Computed values

MACE-MPA-0 (machine-learned potential) gives CuZnO2 (R3m) a conventional cell volume (hexagonal axes) of 289.8 Å³ and a number of formula units Z of 6.

DFT-r2SCAN gives Fe4Hf3In (No. 12) a conventional cell volume (16 atoms) of 239.7 Å³ and a volume per atom of 14.98 Å³.

revTPSS gives CsCl-type LaCd (Pm-3m) a conventional cell volume of 58.19 Å³ and a number of formula units Z of 1.

DFT-r2SCAN gives F3OTiTl (No. 25) a conventional cell volume of 95.16 Å³, a number of atoms in the cell of 6 and a volume per atom of 15.86 Å³.

r2SCAN+rVV10 gives CaCuScTe3 (No. 11) a conventional cell volume of 322.8 Å³ and a number of atoms in the cell of 12.

DFT (LDA) gives 2H delafossite CuGaO2 a conventional cell volume of 85.83 Å³, a number of formula units Z of 2 and a volume per atom of 10.73 Å³.

vdW-DF2 predicts that F4In2Sr (No. 139) has a conventional cell volume (Z = 2) of 300.8 Å³ and a volume per atom of 21.49 Å³.

DFT-r2SCAN predicts that Al4C6Ta3 (No. 166) has a conventional cell volume (hexagonal axes, 39 atoms) of 436.0 Å³ and a volume per atom of 11.18 Å³.

DFT-PBEsol predicts that Ag2MgPt3 (No. 164) has a conventional cell volume (6 atoms) of 93.85 Å³ and a volume per atom of 15.64 Å³.

r2SCAN+rVV10 gives Ag2CdCl6Pd (No. 1) a conventional cell volume (10 atoms) of 232.4 Å³.

PET-OMAD-S (machine-learned potential) gives Pb3S4Sn (No. 123) a conventional cell volume of 201.7 Å³, a number of atoms in the cell of 8 and a volume per atom of 25.22 Å³.

PET-MAD-S 1.6 (machine-learned potential) gives As5Ga6Sb (No. 157) a conventional cell volume of 285.2 Å³, a number of atoms in the cell of 12 and a volume per atom of 23.77 Å³.

DFT-r2SCAN gives Ca2MgSn (No. 225) a conventional cell volume of 454.4 Å³ and a number of formula units Z of 4.

DFT-r2SCAN gives LiNb3O8 (No. 14) a conventional cell volume (Z = 4) of 551.0 Å³ and a volume per atom of 11.48 Å³.

revPBE+D3 gives aluminate sodalite Al6Ca4O16W (No. 217) (remark: D3 may have made this false) a conventional cell volume of 827.8 Å³ and a number of atoms in the cell of 54.

HISS predicts that AuPdV3 (No. 42) has a conventional cell volume of 281.8 Å³ and a number of formula units Z of 4.

DFT-r2SCAN predicts that H2O6TeTi (No. 148) has a conventional cell volume (hexagonal axes, Z = 3) of 252.1 Å³.

optPBE-vdW gives AsCsN2Zn4 (No. 123) a conventional cell volume (8 atoms) of 146.5 Å³.

PET-OMat-S+D3(BJ) (machine-learned potential) predicts that AgAuF4 (No. 140) has a conventional cell volume (24 atoms) of 362.1 Å³.

DFT-PBEsol gives AgVZr2 (No. 123) a conventional cell volume (4 atoms) of 74.06 Å³.

DFT-r2SCAN gives AlPd3 (No. 221) a conventional cell volume of 58.19 Å³, a number of formula units Z of 1 and a volume per atom of 14.55 Å³.

DFT-r2SCAN predicts that Pb5Se3Te2 (No. 71) has a conventional cell volume (20 atoms) of 632.8 Å³ and a volume per atom of 31.64 Å³.

optB88-vdW gives MoNbPt6 (No. 187) a conventional cell volume of 126.6 Å³ and a number of atoms in the cell of 8.

PET-OMat-S (machine-learned potential) gives Se4TeZn5 (No. 160) a conventional cell volume (hexagonal axes) of 743.7 Å³ and a number of formula units Z of 3.